Simulation summary

Within r²SCAN+rVV10, the Ga$_3$N$_{20}$O$_{56}$W (110) surface (space group P1) (remark: perhaps lowered by a distortion) is found to have an E$_{surf}$ of 0.2 J/m².
Y4AlTeSe2 (space group P2/m) was studied in r²SCAN+rVV10, where its cell volume per atom equals 26 Å³/atom.
Au$_4$CuSnZn$_2$ (space group R$\bar{3}$m) was studied in r2SCAN, where its cell volume per atom equals 17 Å³/atom.
Li4HP5O15 (space group P-1) was studied in r2SCAN, where its mean Bader effective charge Q$_B$ of Li equals 0.92 e, its mean Bader effective charge Q$_B$ of H equals 0.68 e, its mean Bader effective charge Q$_B$ of P equals 3.88 e and its mean Bader effective charge Q$_B$ of O equals -1.58 e.
BaYLiTe3 (space group P21/m) was studied in PBEsol, where its cell volume per atom equals 32 Å³/atom.
the InAlN (12.5% In)/AlGaN (93.75% Al) heterojunction, strained to GaN (0001) was studied in HSE06 + spin-orbit coupling, where its CBO (Al$_{0.9375}$Ga$_{0.0625}$N relative to In$_{0.125}$Al$_{0.875}$N) equals 0.616 eV, its theoretical E$_g$(In$_{0.125}$Al$_{0.875}$N) equals 4.34 eV and its theoretical E$_g$(Al$_{0.9375}$Ga$_{0.0625}$N) equals 4.93 eV.
Ga$_2$S$_2$Se$_2$Sr (space group Cccm) was studied in r²SCAN+rVV10, where its compression modulus equals 39 GPa.
PtRh$_3$Y$_2$ (space group R$\bar{3}$m) was studied in r2SCAN, where its 450 nm reflectance equals 61 %, its 550 nm reflectance equals 60 %, its 633 nm reflectance equals 66 % and its 650 nm reflectance equals 66 %.